[r²SCAN+rVV10] PrHoTe2 (R3m, rhombohedral): cell volume V (hexagonal axes, Z = 3) = 367.0 Å³
[DFT (r2SCAN)] Ba2AuSb (P4/mmm, tetragonal): volume of the unit cell (Z = 1) = 141.6 Å³
[DFT (PBEsol)] Sc2TeSe (R3m, rhombohedral): volume of the conventional unit cell (hexagonal axes) = 262.1 Å³, number of formula units Z = 3
[DFT (PBE)] Hf2PdCu (Amm2, orthorhombic): volume of the unit cell = 144.6 Å³, number of atoms in the cell = 8
[DFT (r2SCAN)] Sr5In2Ge (I4/mcm): cell volume = 1188 Å³, number of atoms in the cell = 32
[DFT (r2SCAN)] ordered Rb0.5K0.5PbF3 (Amm2, orthorhombic): volume of the conventional unit cell (20 atoms) = 413.2 Å³, volume per atom = 20.66 Å³
[r²SCAN+D4] Ge(NH2)2F2 (C2/m): unit cell volume = 145.3 Å³, number of formula units Z = 2
[SG4] Zn2STe (I-42d): cell volume V = 370.5 Å³, number of atoms in the cell = 16, volume per atom = 23.16 Å³
[PBE+U] V4TlMn3O12 (Im-3, cubic): unit cell volume (40 atoms) = 432.4 Å³, volume per atom = 10.81 Å³
[OFR2] V3Ta5 (P4/mmm): conventional cell volume = 128.6 Å³, number of atoms in the cell = 8, volume per atom = 16.08 Å³
[DFT (r2SCAN)] CuSc2Hf2N5 (R-3m, rhombohedral): conventional cell volume (hexagonal axes) = 367.8 Å³, number of atoms in the cell = 30
[MACE-MPA-0 (machine-learned potential)] PbSrZr2O6 (Cm, monoclinic): cell volume V (20 atoms) = 302.5 Å³, volume per atom = 15.13 Å³